According to r²SCAN+rVV10, PbI₂ (space group Cccm) has a volume of the conventional unit cell of 1038 Å³ and a number of formula units Z of 8.
According to r²SCAN, Co₂(AsO₄)Cl (space group P2₁/m) has a volume of the conventional unit cell of 221.9 Å³ and a number of formula units Z of 2.
At the GGA-PBEsol level, CdZn₃Se₄ (space group R3m) shows a volume of the conventional unit cell (hexagonal axes) of 581.7 Å³ and a number of atoms in the cell of 24.
At the PET-MAD-S 1.6 (machine-learned potential) level, B₂AsSb (space group P4̄m2) shows a volume of the conventional unit cell of 63.27 Å³ and a number of atoms in the cell of 4.
At the r²SCAN+rVV10 level, Sn(SO₄)(SeO₄) (space group P3̄) shows a volume of the conventional unit cell of 289.3 Å³, a number of atoms in the cell of 22 and a volume per atom of 13.15 Å³.
At the r²SCAN level, TaVGa (space group Imma) shows a volume of the conventional unit cell of 181.8 Å³, a number of formula units Z of 4 and a volume per atom of 15.15 Å³.
According to GGA-PBEsol, ε-Ti₂N (space group P4₂/mnm) has a volume of the conventional unit cell of 72.18 Å³ and a number of formula units Z of 2.
At the SevenNet-l3i5 (machine-learned potential) level, HfTiSi4 (space group F222) shows a volume of the conventional unit cell of 362.9 Å³ and a number of atoms in the cell of 24.
According to HSE06, BaLaZn₃In (space group P3m1) has a volume of the conventional unit cell of 167.5 Å³, a number of formula units Z of 1 and a volume per atom of 27.91 Å³.
At the HSE06 level, SnPbSi₆ (space group P4̄2m) shows a volume of the conventional unit cell (Z = 1) of 189.7 Å³ and a volume per atom of 23.72 Å³.
According to r²SCAN, RbSiO (space group I4/mmm) has a volume of the conventional unit cell of 313.9 Å³ and a number of formula units Z of 4.
According to GGA-PBEsol, CsSrScI6 (space group P312) has a volume of the conventional unit cell (Z = 1) of 453.0 Å³.